DFT results

| crystal | space group | functional | enthalpy of formation [eV per atom] |
|---|---|---|---|
| orthorhombic SnAg2SrS4 | I222 | DFT (r2SCAN) | -0.87 |
| Nb3RhC | Cmcm | DFT (r2SCAN) | -0.48 |